First-principles data

[HSE06] tristrontium tungstate [No. 12], (111)-oriented surface, O-terminated, with O and O beneath, from the bulk band edges: surface EA = 1.97 eV
[TASK] chalcopyrite Ga0.5Al0.5As [No. 122]: excess of the minimum direct energy gap over E_g (DFT, TASK functional) = 0.00 eV
[r2SCAN with HSE06 band edges] AgMg2GaS4 [I-42m], Mg vacancy: PL band width W(300 K) for electron capture by the -1 state = 0.34 eV
[r2SCAN] Ti4Cu2O [Fd-3m], (110) surface, ending in Ti3Cu2O over Cu: workfunction = 3.72 eV
[r2SCAN with HSE06 band edges] TiCu2Se3 [No. 12], As_Se, Wyckoff position 4i (0.24, 0, 0.21), at the chemical potential limit that most favours the defect: formation energy in the 0 charge state with the Fermi level at the valence band maximum = 0.81 eV, formation energy in the -1 charge state with the Fermi level at the valence band maximum = 0.86 eV
[r2SCAN shifted to the HSE06 gap] LiSnPO5H [No. 2]: photon energy hν at the 1 per micron onset of direct absorption = 4.17 eV, calculated absorption edge offset above E_g = 0.24 eV, photon energy hν at the 10 per micron onset of direct absorption = 4.23 eV, direct optical absorption coefficient α at λ = 589 nm = 0.00 per μm, ideal solar cell efficiency for a 0.5 μm thick absorber with direct absorption only = 0.0 %
[r2SCAN + spin-orbit coupling] Cs4As2S5 [No. 8]: spin splitting ΔE_VB = 3 meV, magnitude of the conduction-band spin splitting = 26 meV
[r2SCAN+rVV10] FeNi2Te3 [No. 11]: net spin moment = 0.45 μB/atom
[r2SCAN] AgCu2 [No. 139]: average Bader volume of Cu = 11.7 Å3, average Bader volume of Ag = 16.8 Å3
[PBEsol] Sc3Se2 [No. 62], In_Sc (site 2 of 3), 1/24 substitution: energy of substitution = 1.60 eV
[HSE06] CrSr2F6 [No. 136]: calculated electronic band gap = 3.27 eV
[r2SCAN] Al2ZnSeS3 [No. 1]: total (electronic + ionic) dielectric constant = 7.7
[r2SCAN+rVV10 shifted to the HSE06 gap] Cd2BaP2 [No. 164]: calculated absorption edge offset above E_g = 0.07 eV, photon energy hν at the 10 per micron onset of direct absorption = 2.38 eV, direct optical absorption coefficient α at λ = 589 nm = 6.9 per μm, ideal solar cell efficiency for a 0.5 μm thick absorber with direct absorption only = 29.0 %
[r2SCAN] NbTi4C3N2 [No. 166] (remark: metallic, and in good metals electrons carry most of the heat): B/G = 1.37, longitudinal sound velocity v_L = 9.90 km s⁻¹, transverse elastic wave velocity v_t = 6.02 km s⁻¹, Debye sound velocity v_D = 6.65 km s⁻¹, Debye temperature = 915 K, glass limit of κ_lat = 2.6 W/m·K
[Boltzmann equation in PET-OMat, on a structure that the potential relaxed and DFT didn't] nickel oxide [No. 225], temperature: 300: mean ratio of phonon linewidth to phonon frequency at 300 K from the Boltzmann equation with MLIP force constants = 2.21 %, coherence fraction κ_C/κ_L at 300 K (MLIP, BTE) = 0.58 %, Γ_4ph/Γ_total of heat-carrying modes (300 K, BTE, ML potential) = 13.8 %, phonon MFP at 50% of cumulative κ_L at 300 K from the Boltzmann transport equation with an MLIP = 168.7 nm
[r2SCAN] RuAg2F8 [No. 12], (001)-oriented surface, AgF2-terminated, with 2 F beneath: surface formation energy = 0.20 J/m²